Calculated properties

When cubic In₄As₃P in P-43m is calculated with r2SCAN with spin-orbit coupling, the inversion energy by r2SCAN (negative if inverted) is 0.29 eV.